Computed values

When CrP2 (C2/m) is calculated with r2SCAN, the unit cell volume is 150.3 Å³ and the number of formula units Z is 4.

We ran Stillinger-Weber (force field) on CdHg₃SeTe₃ (Pmm2, No. 25) and found that its unit cell volume is 257.6 Å³, its number of formula units Z is 1 and its volume per atom is 32.20 Å³.

When Na₃Am₂(BO₃)₃ (Amm2, No. 38) is calculated with r2SCAN, the unit cell volume is 404.3 Å³ and the number of formula units Z is 2.

We ran r2SCAN on La₅Ge₂Bi (I4/mcm, No. 140) and found that its unit cell volume is 1019 Å³, its number of atoms in the cell is 32 and its volume per atom is 31.85 Å³.

When Au2BaSnO4 (P-3m1) is calculated with PBE, the unit cell volume (8 atoms) is 158.8 Å³.

We ran PBE+D3 on BaHo2CuO5 (Pnma) and found that its unit cell volume is 486.0 Å³ and its number of atoms in the cell is 36.

We ran SCAN+rVV10 on PdNb₂S₄Se₂ (C2/m, No. 12) and found that its unit cell volume is 365.3 Å³ and its number of atoms in the cell is 18.

We ran r²SCAN+rVV10 on InGeTe (P3̄m1, No. 164) and found that its unit cell volume (6 atoms) is 186.2 Å³ and its volume per atom is 31.04 Å³.

We ran PET-OMAD-S (machine-learned potential) on RbNaAg2Se2 (P-3m1) and found that its unit cell volume is 149.0 Å³ and its number of atoms in the cell is 6.

We ran r²SCAN+U on CuVF₇ (Imma, No. 74) and found that its unit cell volume (Z = 4) is 508.7 Å³.

We ran r2SCAN on LiI (Fm-3m) and found that its unit cell volume (8 atoms) is 215.4 Å³ and its volume per atom is 26.93 Å³.

We ran PBE on TiNbN₂ (P3m1, No. 156) and found that its unit cell volume is 50.81 Å³ and its number of atoms in the cell is 4.

We ran LDA on LaGe2 (P6/mmm) and found that its unit cell volume (3 atoms) is 68.03 Å³.

We ran r2SCAN on PbHg₂UO₆ (R3̄, No. 148) and found that its unit cell volume (hexagonal axes) is 471.9 Å³, its number of atoms in the cell is 30 and its volume per atom is 15.73 Å³.

When K₂ZnH₄ (I4/mmm, No. 139) is calculated with PBEsol, the unit cell volume is 195.8 Å³ and the number of formula units Z is 2.

When CoNiAuAgSn₄ (Cm, No. 8) is calculated with HSE06, the unit cell volume (Z = 2) is 310.7 Å³.

When Sc2In3AlN6 (P3m1) is calculated with HSE03, the unit cell volume (Z = 1) is 137.3 Å³ and the volume per atom is 11.44 Å³.

When LiTaSiO₅ (P2₁/c, No. 14) is calculated with r2SCAN, the unit cell volume (32 atoms) is 382.1 Å³ and the volume per atom is 11.94 Å³.

When WS₂ (Pa3̄, No. 205) is calculated with rev-vdW-DF2, the unit cell volume (12 atoms) is 205.1 Å³.

We ran optB88-vdW on rhombohedral Po (remark: doubtful) and found that its unit cell volume (hexagonal axes, 3 atoms) is 112.5 Å³ and its volume per atom is 37.49 Å³.

When Ba₂ScIrO₆ (Fm3̄m, No. 225) is calculated with r2SCAN, the unit cell volume (Z = 4) is 540.4 Å³.

When SnSiC (I4̄m2, No. 119) is calculated with vdW-DF2, the unit cell volume (12 atoms) is 223.7 Å³ and the volume per atom is 18.65 Å³.

We ran PBEsol on Ta₆NiPt (Pm3̄, No. 200) and found that its unit cell volume (8 atoms) is 131.8 Å³.

We ran r2SCAN on Rh₄NiAg₅ (P3m1, No. 156) and found that its unit cell volume (10 atoms) is 151.7 Å³.

We ran r2SCAN on YNiSi (I41md) and found that its unit cell volume (12 atoms) is 216.5 Å³.

We ran PW91 on Mg₆ZnSe₇ (R3̄m, No. 166) and found that its unit cell volume (hexagonal axes, Z = 3) is 879.4 Å³.

We ran PBE on cristobalite-type BAsO4 (I-4) and found that its unit cell volume is 144.0 Å³, its number of formula units Z is 2 and its volume per atom is 12.00 Å³.

We ran PBE on SbNb2AsO10 (Pm) and found that its unit cell volume (14 atoms) is 189.0 Å³.

When BiCdO₂I (I4mm, No. 107) is calculated with r²SCAN+rVV10, the unit cell volume (Z = 2) is 203.6 Å³ and the volume per atom is 20.36 Å³.

When BaMg₅P₄ (P3̄m1, No. 164) is calculated with LDA, the unit cell volume is 212.0 Å³ and the number of atoms in the cell is 10.

When VCoSi (F-43m) is calculated with PBEsol, the unit cell volume (Z = 4) is 154.2 Å³ and the volume per atom is 12.85 Å³.

We ran MACE-MPA-0 (machine-learned potential) on KCo₂Mg₉ (P6/mmm, No. 191) and found that its unit cell volume (12 atoms) is 286.1 Å³.